compound & space group & system & theory & remark & result \\
\hline
monoclinic Nb7LaO12 & P2_1/c, no. 14 & electron transport & r²SCAN+SOC & The undoped crystal's own electrons and holes change the coefficient by 10 μV/K or more up to 10¹⁹ per cm³ at 600 K and up to 10²⁰ at 900 K, and the second set's often at heavier doping and lower temperature too. Those values hang on the gap, and on giving electrons and holes the same relaxation time. r2SCAN usually makes a gap too narrow. In the DFT code and without spin-orbit coupling, HSE06 gives these bands a gap of 1.21 eV & absolute Seebeck coefficient S(T = 900 K) at doping level N = 1e+18 cm⁻³ -4 μV K⁻¹; absolute Seebeck coefficient S(T = 900 K) at doping level N = 1e+19 cm⁻³ -110 μV K⁻¹; absolute Seebeck coefficient S(T = 900 K) at doping level N = 1e+20 cm⁻³ -288 μV K⁻¹; absolute Seebeck coefficient S(T = 900 K) at doping level N = 1e+21 cm⁻³ -113 μV K⁻¹ \\
wurtzite MgSe & P63mc & -2.4% biaxial strain in the (10-10) plane & r2SCAN meta-GGA & - & cell volume per atom 25.6 A^3/atom \\
monoclinic La5CaS6 & C2/m, no. 12 & - & r²SCAN+rVV10 & - & formation enthalpy -2.44 eV per atom \\
monoclinic Ga4O5F2 & C2/m, no. 12 & - & rev-vdW-DF2 & - & formation enthalpy -2.10 eV per atom \\